Crystal  Symmetry  Functional  Electronic density of states N(EF) with SO coupling [per eV per atom]
SrRuSb2  P4/nmm  r²SCAN+rVV10  0.43